Task: estimate the r²SCAN result for half-Heusler MnPtSn (space group F-43m).
Answer: conventional cell volume (12 atoms) 239.3 Å³ and volume per atom 19.95 Å³

Q: What does PET-OMat-S (machine-learned potential) give for intermetallic Mn10FeCoNi8 (space group I4/m)?
A: The cell volume V is 488.1 Å³ and the number of formula units Z is 2.

Q: What does PET-OMat-S (machine-learned potential) give for Zr2BN (space group Cmcm)?
A: The volume of the unit cell (Z = 4) is 207.0 Å³ and the volume per atom is 12.94 Å³.

Q: What does GGA-PBEsol give for In3SbAs2 (space group Imm2)?
A: The unit cell volume is 363.1 Å³ and the number of atoms in the cell is 12.

Q: What does r²SCAN give for the copper aluminum tin arsenide CuAlSn2As4 (space group I-42m)?
A: The cell volume is 397.0 Å³, the number of formula units Z is 2 and the volume per atom is 24.81 Å³.

Task: estimate the r²SCAN result for the barium iridium oxide BaIrO3 (space group P63/mmc).
Answer: volume of the conventional unit cell (10 atoms) 146.1 Å³

Task: estimate the HSE result for the strontium iron tantalum oxide Sr2FeTaO6 (space group P21/c) (remark: not the ground state).
Answer: unit cell volume 249.5 Å³ and number of atoms in the cell 20

Task: estimate the r²SCAN+U+rVV10 result for Pb3FeAs8O24 (space group C2/m).
Answer: cell volume 867.6 Å³, number of atoms in the cell 72 and volume per atom 12.05 Å³

Task: estimate the r²SCAN result for NaAu(IO3)4 (space group C2).
Answer: unit-cell volume (36 atoms) 578.5 Å³

Task: estimate the PET-OMat-S (machine-learned potential) result for the nickel zinc sulfide NiZnS2 (space group C2/m).
Answer: unit cell volume 133.8 Å³, number of atoms in the cell 8 and volume per atom 16.73 Å³

Q: What does optB88-vdW give for MoReSe4 (space group Cm)?
A: The cell volume (Z = 2) is 256.5 Å³.

Q: What does PET-OMat-S (machine-learned potential) give for the cadmium magnesium zinc telluride Cd2MgZnTe4 (space group Ama2)?
A: The unit cell volume is 1092 Å³, the number of formula units Z is 4 and the volume per atom is 34.12 Å³.